Computed values

Au2Gd5Sb(001) surface (I4/mcm), outermost layer a half layer of Sb, subsurface 2 Gd / r2SCAN meta-GGA / surface energy: 0.83 J/m²
Hf7PdO16(010) surface (Cc) / r2SCAN meta-GGA / surface energy: 1.36 J/m²
Sn2AuPtSr(100) surface (P4/nmm), 7.0 Å film / HSE06 hybrid DFT (remark: doubtful: it includes the strain energy of another functional's geometry) / surface energy: 0.82 J/m²
Cu2CaO2(100) surface (I41/amd) / r2SCAN meta-GGA / surface energy: 0.76 J/m²